DFT results

PtS4F (space group P-1, #2), p-type transport by r2SCAN + spin-orbit coupling => S at carrier concentration 1e+18 cm⁻³ and T = 300 K 559 μV/K, S at carrier concentration 1e+19 cm⁻³ and T = 300 K 363 μV/K, S at carrier concentration 1e+20 cm⁻³ and T = 300 K 191 μV/K, S at carrier concentration 1e+21 cm⁻³ and T = 300 K 75 μV/K
Sr6CaSn(BO3)6 (space group R-3, #148), conduction-band electrons by r2SCAN + spin-orbit coupling => S at carrier concentration 1e+18 cm⁻³ and T = 300 K -443 μV/K, S at carrier concentration 1e+19 cm⁻³ and T = 300 K -249 μV/K, S at carrier concentration 1e+20 cm⁻³ and T = 300 K -90 μV/K, S at carrier concentration 1e+21 cm⁻³ and T = 300 K -18 μV/K
In2SiF6 (space group Fmmm, #69), conduction-band electrons by HSE06 + spin-orbit coupling => S at carrier concentration 1e+18 cm⁻³ and T = 300 K -516 μV/K, S at carrier concentration 1e+19 cm⁻³ and T = 300 K -320 μV/K, S at carrier concentration 1e+20 cm⁻³ and T = 300 K -142 μV/K, S at carrier concentration 1e+21 cm⁻³ and T = 300 K -37 μV/K
Ta2O5 (space group C2/m, #12), conduction-band electrons by r2SCAN + spin-orbit coupling => S at carrier concentration 1e+18 cm⁻³ and T = 300 K -459 μV/K, S at carrier concentration 1e+19 cm⁻³ and T = 300 K -266 μV/K, S at carrier concentration 1e+20 cm⁻³ and T = 300 K -112 μV/K, S at carrier concentration 1e+21 cm⁻³ and T = 300 K -51 μV/K
Sr2H3I (space group P-3m1, #164), conduction-band electrons by r2SCAN + spin-orbit coupling => S at carrier concentration 1e+18 cm⁻³ and T = 300 K -644 μV/K, S at carrier concentration 1e+19 cm⁻³ and T = 300 K -446 μV/K, S at carrier concentration 1e+20 cm⁻³ and T = 300 K -251 μV/K, S at carrier concentration 1e+21 cm⁻³ and T = 300 K -94 μV/K
Na5GaGe2 (space group P2_1/m, #11), p-type transport by HSE06 + spin-orbit coupling => S at carrier concentration 1e+18 cm⁻³ and T = 300 K 550 μV/K, S at carrier concentration 1e+19 cm⁻³ and T = 300 K 354 μV/K, S at carrier concentration 1e+20 cm⁻³ and T = 300 K 175 μV/K, S at carrier concentration 1e+21 cm⁻³ and T = 300 K 77 μV/K
BaMoON2 (space group C222_1, #20), p-type transport by HSE06 + spin-orbit coupling => S at carrier concentration 1e+18 cm⁻³ and T = 300 K 588 μV/K, S at carrier concentration 1e+19 cm⁻³ and T = 300 K 395 μV/K, S at carrier concentration 1e+20 cm⁻³ and T = 300 K 235 μV/K, S at carrier concentration 1e+21 cm⁻³ and T = 300 K 141 μV/K
La3NbO7 (space group Cmcm, #63), conduction-band electrons by HSE06 + spin-orbit coupling => S at carrier concentration 1e+18 cm⁻³ and T = 300 K -680 μV/K, S at carrier concentration 1e+19 cm⁻³ and T = 300 K -482 μV/K, S at carrier concentration 1e+20 cm⁻³ and T = 300 K -283 μV/K, S at carrier concentration 1e+21 cm⁻³ and T = 300 K -88 μV/K